1. CsLiUCl6 in P312: r2SCAN+U shifted to the HSE06 gap long-wavelength index of refraction 1.62, high-frequency dielectric constant 2.64, real refractive index (589 nm) 1.65, static electronic birefringence 0.008, birefringence Δn at 589 nm 0.010, Abbe number 35
2. K2Li2ThS4 in C2/m: r2SCAN shifted to the HSE06 gap long-wavelength index of refraction 2.07, high-frequency dielectric constant 4.30, real refractive index (589 nm) 2.16, static electronic birefringence 0.084, birefringence Δn at 589 nm 0.102, Abbe number 17
3. PmTm3S6 in P21/m: r2SCAN shifted to the HSE06 gap long-wavelength index of refraction 2.50, high-frequency dielectric constant 6.24, real refractive index (589 nm) 2.67, static electronic birefringence 0.024, birefringence Δn at 589 nm 0.037, direct-transition absorption onset at α = 1 × 10⁴ cm⁻¹ 2.47 eV
4. Ca4BiNSe in Cmcm: r2SCAN shifted to the HSE06 gap+SOC long-wavelength index of refraction 2.68, high-frequency dielectric constant 7.16, real refractive index (589 nm) 3.09, static electronic birefringence 0.092, birefringence Δn at 589 nm 0.129, direct-transition absorption onset at α = 1 × 10⁴ cm⁻¹ 1.60 eV
5. BaTmAuTe3 in Cmcm: r2SCAN+rVV10 shifted to the HSE06 gap long-wavelength index of refraction 2.98, high-frequency dielectric constant 8.86, real refractive index (589 nm) 3.43, static electronic birefringence 0.106, birefringence Δn at 589 nm 0.149, direct-transition absorption onset at α = 1 × 10⁴ cm⁻¹ 1.86 eV
6. H10B2N2 in Pc: r2SCAN+rVV10 shifted to the HSE06 gap long-wavelength index of refraction 1.58, high-frequency dielectric constant 2.51, real refractive index (589 nm) 1.60, static electronic birefringence 0.048, birefringence Δn at 589 nm 0.051, Abbe number 59
7. BaSr11Al4O16F4 in P422: r2SCAN shifted to the HSE06 gap long-wavelength index of refraction 1.76, high-frequency dielectric constant 3.10, real refractive index (589 nm) 1.78, static electronic birefringence 0.011, birefringence Δn at 589 nm 0.012, Abbe number 52
8. CsNaF3 in C2/m: r2SCAN shifted to the HSE06 gap long-wavelength index of refraction 1.61, high-frequency dielectric constant 2.61, real refractive index (589 nm) 1.73, static electronic birefringence 0.569, birefringence Δn at 589 nm 0.821, direct-transition absorption onset at α = 1 × 10⁴ cm⁻¹ 2.64 eV
9. NaTlS2O7 in P-1: r2SCAN shifted to the HSE06 gap long-wavelength index of refraction 1.68, high-frequency dielectric constant 2.81, real refractive index (589 nm) 1.69, static electronic birefringence 0.005, birefringence Δn at 589 nm 0.005, Abbe number 50
10. KVO2(SeO4)·3H2O in P21: r2SCAN shifted to the HSE06 gap long-wavelength index of refraction 1.70, high-frequency dielectric constant 2.88, real refractive index (589 nm) 1.73, static electronic birefringence 0.117, birefringence Δn at 589 nm 0.127, Abbe number 34
11. Rb2HgMnBr6 in C2/m: r2SCAN+U+rVV10 shifted to the HSE06 gap long-wavelength index of refraction 2.02, high-frequency dielectric constant 4.10, real refractive index (589 nm) 2.19, static electronic birefringence 0.065, birefringence Δn at 589 nm 0.091, direct-transition absorption onset at α = 1 × 10⁴ cm⁻¹ 2.61 eV
12. Sr2GdOsO6 in C2/m: r2SCAN shifted to the HSE06 gap long-wavelength index of refraction 2.16, high-frequency dielectric constant 4.66, real refractive index (589 nm) 2.28, static electronic birefringence 0.035, birefringence Δn at 589 nm 0.079, direct-transition absorption onset at α = 1 × 10⁴ cm⁻¹ 2.87 eV
13. KLiTl2Cl8 in I-4: r2SCAN+rVV10 shifted to the HSE06 gap long-wavelength index of refraction 1.87, high-frequency dielectric constant 3.49, real refractive index (589 nm) 1.94, static electronic birefringence 0.059, birefringence Δn at 589 nm 0.067, Abbe number 15
14. Am4Zr3TiO14 in R-3m: r2SCAN shifted to the HSE06 gap long-wavelength index of refraction 2.14, high-frequency dielectric constant 4.58, real refractive index (589 nm) 2.22, static electronic birefringence 0.010, birefringence Δn at 589 nm 0.006, Abbe number 16
15. TlMn2Cl5 in Cmcm: r2SCAN+U+rVV10 shifted to the HSE06 gap long-wavelength index of refraction 1.92, high-frequency dielectric constant 3.69, real refractive index (589 nm) 1.96, static electronic birefringence 0.027, birefringence Δn at 589 nm 0.030, Abbe number 31
16. Cs3NaNp2O9 in P-3m1: r2SCAN shifted to the HSE06 gap long-wavelength index of refraction 2.08, high-frequency dielectric constant 4.34, real refractive index (589 nm) 2.18, static electronic birefringence 0.001, birefringence Δn at 589 nm 0.003, Abbe number 13